DFT results

When Hf₂FeCo (P4/mmm) is calculated with r2SCAN, the reflectance (450 nm) is 47 %, the reflectance (550 nm) is 49 %, the reflectance (633 nm) is 47 % and the reflectance (650 nm) is 46 %.

We ran r2SCAN on AuSc₄TeSe₂ (P2/m) and found that its field gradient Vzz (Te) is 4.60 ×10²¹ V/m² and its field gradient's asymmetry (Te) is 0.41.

We ran r2SCAN on Mg8Pt2Ge (C2/m) and found that its field gradient Vzz (Ge) is 2.97 ×10²¹ V/m², its field gradient's asymmetry (Ge) is 0.93, its quadrupole coupling size (Ge) is 14.1 MHz and its highest NQR line (Ge) is 2.18 MHz.

We ran r2SCAN on Y₄ZnN₂S (P-6m2) and found that its field gradient Vzz (Zn) is -8.91 ×10²¹ V/m², its field gradient's asymmetry (Zn) is 0.00, its quadrupole coupling size (Zn) is 26.3 MHz, its highest NQR line (Zn) is 7.88 MHz, its field gradient Vzz (N) is 0.06 ×10²¹ V/m² and its field gradient's asymmetry (N) is 0.00.

When Sr₂CaO₃ (Fddd) (T = 300 K) is calculated with r2SCAN, the cubic forces at classical thermal displacements percent of harmonic is 15 and the four phonon percent of heat carrying phonons scattering is 6.

When SrPdS₂ (Cmcm) is calculated with r2SCAN, the mean Bader charge (Sr) is 1.58 e, the mean Bader charge (Pd) is 0.29 e and the mean Bader charge (S) is -0.93 e.

When P-6m2 GaSe(0001) on P63mc ZnS(0001)A [4H polytype] is calculated with r2SCAN+rVV10, the work of separation is 0.187 J/m², the shortest distance across is 3.38 Å and the interface dipole is -0.00563 eV.

We ran HSE06 on the sulfur 2p3/2 core state in MgScGaS₄ (Pnma) and found that its binding energy from the valence band top is 159.91 eV.

We ran HSE06 on Nb₅Fe (P4/mmm) ((001) in-plane biaxial strain of -0.8%) (remark: without LO-TO splitting) and found that its highest zone-center phonon is 253 cm-1.

When HfFeCoSi₂ (I-4m2) is calculated with r2SCAN, the shear modulus is 118 GPa, the Young's modulus is 297 GPa, the Poisson ratio is 0.26, the density is 8.79 g/cm³, the hydrostatic bulk modulus is 206 GPa and the universal anisotropy index is 0.06.

When the CaNiAl₄ (010) surface (Cmcm) is calculated with r2SCAN (remark: on (010), next to Al), the barrier to splitting adsorbed NH3 in r2SCAN is 0.65 eV and the transition-state energy for splitting NH3 in r2SCAN is -0.209 eV.

We ran HSE06 + SOC on n-type conduction in ScInO₃ (Pnma) and found that its highest power factor over relaxation time (300 K) is 2.7 ×10¹⁰ W/(m K² s), its highest power factor over relaxation time (600 K) is 7.4 ×10¹⁰ W/(m K² s) and its highest power factor over relaxation time (900 K) is 13 ×10¹⁰ W/(m K² s).

When a Na interstitial defect (Naᵢ) in diamond (C) is calculated with HSE06 (remark: further charges may be stable), the transition level above valence band (+1/0) is 3.91 eV and the transition level below conduction band (+1/0) is 1.40 eV.

We ran r2SCAN on HfTi₂Ni₃PdAs₄ (Pm) and found that its plasma frequency is 0.97 eV, its rms Fermi velocity is 1.89 ×10⁵ m/s, its resistivity times mean free path is 109 ×10⁻¹⁶ Ω m², its lowest plasma frequency is 0.73 eV, its highest plasma frequency is 1.15 eV and its resistivity times mean free path along best axis is 82.1 ×10⁻¹⁶ Ω m².

When Mn₃In₂F₈ (C2/m) is calculated with r2SCAN+U+rVV10, the mean Bader charge (Mn) is 1.64 e, the mean Bader charge (In) is 0.90 e and the mean Bader charge (F) is -0.84 e.

We ran r2SCAN on MgZr (P4/nmm) and found that its states at the Fermi level per eV per atom of its element (Zr 4d) is 0.80.

We ran r2SCAN with HSE06 band edges on Te-site Sn (SnTe) in paratellurite (TeO₂) (remark: further charges may be stable) and found that its unpaired electrons (charge 0) is 0.00, its unpaired electrons (charge -1) is 1 and its unpaired electrons (charge -2) is 0.00.

We ran r2SCAN+rVV10 on CaThBr₆ (C2/m) and found that its energy above hull is 53 meV/atom, its cohesive energy is 4.23 eV/atom, its density is 4.42 g/cm³ and its formation energy with spin-orbit coupling is -2.042 eV/atom.

When an I self-interstitial (Iᵢ) in Na₂PbI₄ (Cmmm) is calculated with DD-RSH-CAM, the transition level above valence band (+1/0) is 1.75 eV, the transition level below conduction band (+1/0) is 2.64 eV, the transition level above valence band (0/-1) is 2.85 eV and the transition level below conduction band (0/-1) is 1.55 eV.

When SrCu2Ge (P63/mmc) is calculated with r2SCAN, the formation energy is -0.29 eV/atom.

We ran r2SCAN on BaMn3Se4 (P3121) and found that its formation energy is -1.22 eV/atom.

We ran r2SCAN on the (010) surface of Ca5ZnO6 (C2/m) (5.0 Å film) and found that its surface electron affinity is 1.51 eV.

We ran r2SCAN on Ti₃Pd₅ (P4/mmm) ((001) in-plane biaxial strain of -1.5%) (remark: without LO-TO splitting) and found that its highest zone-center phonon is 263 cm-1.

We ran r2SCAN on Rh₂AuIn (Fm-3m) and found that its mean Bader basin volume (Rh) is 16.2 Å³, its mean Bader basin volume (Au) is 17.6 Å³ and its mean Bader basin volume (In) is 14.4 Å³.